crystal & space group & functional & unit-cell volume [Å³] & number of formula units Z & volume per atom [Å³] \\
\hline
ZnCd4In2S8 & I-4m2 & PBEsol & 719.8 & 2 & 23.99 \\